Computed values

Formula & Symmetry & Case & Functional & Remark & Epl of the lowest plasmon mode (best-conducting or average polarization) [eV] \\
\hline
PrNi & Cmcm & - & r2SCAN, for the best-conducting or the mean polarisation & above a zero of ε1 at 5.95 eV that is too damped to count & 11.92 \\
orthorhombic NbW intermetallic & Cmmm, no. 65 & - & r2SCAN, for the best-conducting or the mean polarisation & above a zero of ε1 at 3.78 eV that is too damped to count & 10.61 \\
hexagonal ThNiAl intermetallic & P-62m, no. 189 & - & r2SCAN, for the best-conducting or the mean polarisation & above a zero of ε1 at 0.66 eV that is too damped to count & 14.74 \\
1T-TaSe2 & P-3m1 & - & r2SCAN, for the best-conducting or the mean polarisation & above a zero of ε1 at 2.46 eV that is too damped to count & 21.12 \\
Ti4Ge2N7 & R3m & - & r2SCAN, for the best-conducting or the mean polarisation & above a zero of ε1 at 0.64 eV that is too damped to count & 13.43 \\
Hf4CoN2 & Cmcm & - & r2SCAN, for the best-conducting or the mean polarisation & above a zero of ε1 at 1.66 eV that is too damped to count & 18.80 \\
orthorhombic MgAl5 intermetallic & Cmcm, no. 63 & - & r2SCAN, for the best-conducting or the mean polarisation & - & 15.02 \\
Bi2Hg4TaF12 & P1 & - & r2SCAN+rVV10, for the best-conducting or the mean polarisation & - & 3.39 \\
cubic cesium oxide (Cs6O) & Fd-3m, no. 227 & wavelength: 633, thickness: 10 & r2SCAN, for the best-conducting or the mean polarisation & - & 1.95 \\
YSi2 & P6/mmm & - & r2SCAN, for the best-conducting or the mean polarisation & - & 15.82 \\
Li3CaSi8 & P-3m1 & - & r2SCAN, for the best-conducting or the mean polarisation & above a zero of ε1 at 1.22 eV that is too damped to count & 15.21 \\
rhombohedral zinc scandium titanium nitride (ZnSc8Ti9N18) & R3m, no. 160 & - & r2SCAN, for the best-conducting or the mean polarisation & - & 1.82 \\